Simulation summary

h-gallium monotelluride, I_Te center, in the growth environment that most promotes this defect / r²SCAN+rVV10 with HSE06 band edges (remark: further charges may be stable) / E_f(q = +1, EF = E_VBM) 0.74 eV / E_f(q = 0, EF = E_VBM) 1.52 eV / E_f(q = -1, EF = E_VBM) 2.12 eV
Na2YSbTe4 (P2/m) / r²SCAN+D3(BJ)-ATM (remark: doubtful) / conduction-band effective mass 0.21 mₑ
zinc-blende indium monoantimonide / r2SCAN meta-GGA / r2SCAN-calculated gap in the absence of spin-orbit effects 0.12 eV [lab value: band gap 0.18 eV (zincblende, 298 K)]
K6Si2O7 (P21/c) / r2SCAN meta-GGA / elastic constant C44 28.2 GPa / elastic constant C55 23.1 GPa / elastic constant C66 25.0 GPa / elastic constant C15 0.3 GPa / elastic constant C25 2.9 GPa / elastic constant C35 -0.3 GPa
intermetallic VFe2Co (P4/mmm) / r2SCAN meta-GGA (remark: metallic, and in good metals electrons carry most of the heat) / Pugh ratio (K/G) 1.79 / longitudinal acoustic velocity 6.04 km s⁻¹ / transverse sound velocity 3.42 km s⁻¹ / mean sound velocity vm 3.80 km s⁻¹ / Debye temperature 494 K / minimal lattice thermal conductivity (k_min) 1.4 W/(m K)
monoclinic lanthanum orthotantalate (P21/c), Co_Ta center / r²SCAN with HSE06 band edges / number of singly occupied orbitals in the +3 charge state 3 / number of singly occupied orbitals in the -3 charge state 3 / number of singly occupied orbitals in the -4 charge state 2
intermetallic La4Au3Ag (Pmm2) / DFT (PBEsol) / crystallographic density Dx 9.719 g/cc / ⟨dNN⟩ 3.095 Å / unit-cell parameter a 3.944 Å / lattice constant b 4.773 Å / lattice parameter c 11.38 Å / average nearest-neighbor distance at the 9-coordinate Ag site 3.146 Å
cesium dodecachloro-closo-dodecaborate (R-3), calculated at 300 K / r2SCAN meta-GGA / wavenumber below which vibrational modes carry 50% of the heat current 19 cm^-1 / wavenumber below which vibrational modes carry 90% of the heat current 40 cm^-1
intermetallic MnPd12Cu3 (P4/mmm) / r2SCAN meta-GGA / heat of formation -0.14 eV atom⁻¹
C17H12BrCl4NO2 (P21) / r²SCAN+rVV10 / average Bader volume of C 9.3 Å³ / average Bader volume of H 6.3 Å³ / average Bader volume of O 15.4 Å³ / average Bader volume of N 15.9 Å³ / average Bader volume of Br 36.8 Å³ / average Bader volume of Cl 29.2 Å³
yttrium gold telluride Y2AuTe (Cmcm) / r²SCAN+rVV10 / Y 4d electron count per atom (filled states) 2.1 / EF-referenced center of mass of the occupied Y 4d partial DOS -2.63 eV / Au 5d electron count per atom (filled states) 9.5 / EF-referenced center of mass of the occupied Au 5d partial DOS -5.03 eV / Te 5s electron count per atom (filled states) 1.6 / EF-referenced center of mass of the occupied Te 5s partial DOS -12.45 eV
ordered Rb0.5K0.5VO3 (C2/c) / r2SCAN meta-GGA / r2SCAN-calculated gap in the absence of spin-orbit effects 3.41 eV
intermetallic Mn3Pt12In (P4/mmm) / r2SCAN meta-GGA / ħω_p 4.26 eV / root mean square (RMS) electron velocity on the Fermi surface 3.74 ×10⁵ m/s / ρ·λ 11.3 ×10⁻¹⁶ Ω m² / smallest intraband plasma frequency 3.71 eV / maximum plasma frequency 4.51 eV / best-axis ρλ 10.4 ×10⁻¹⁶ Ω m²
intermetallic Y3RhIn3Sn2 (P-62m) / r2SCAN meta-GGA / heat of formation -0.77 eV atom⁻¹
cesium oxide Cs5O2 (C2/c) / r²SCAN+rVV10 / Cs 5p electron count per atom (filled states) 5.9 / EF-referenced center of mass of the occupied Cs 5p partial DOS -10.03 eV / O 2p electron count per atom (filled states) 5.4 / EF-referenced center of mass of the occupied O 2p partial DOS -1.57 eV
MnCoP (Pnma) / r2SCAN meta-GGA / principal EFG component Vzz at the Mn site -2.70 ×10²¹ V/m² / EFG asymmetry (Mn) 0.09 / unsigned quadrupole coupling constant (QCC) of Mn 21.5 MHz / position of the highest-frequency peak in the manganese NQR spectrum 6.45 MHz / principal EFG component Vzz at the Co site 0.87 ×10²¹ V/m² / EFG asymmetry (Co) 0.25